Simulation summary

cubic GaN (temperature: 300, bands: hse06, carriers: electrons, doping: 19) was studied in AMSET (r2SCAN's bands fitted to HSE06's, with spin-orbit coupling), where its Seebeck coefficient with 10¹⁹ electrons per cm³ at 300 K by AMSET equals -107 μV/K, its peak power factor with electrons at 300 K by AMSET equals 7.1 μW/(cm K²) and its peak figure of merit with electrons at 300 K for an assumed lattice equals 0.20.
Within AMSET in r2SCAN with spin-orbit coupling, cubic ScRhTe (F-43m, no. 216) (temperature: 300, carriers: electrons, doping: 19) is found to have a Seebeck coefficient with 10¹⁹ electrons per cm³ at 300 K by AMSET of -414 μV/K.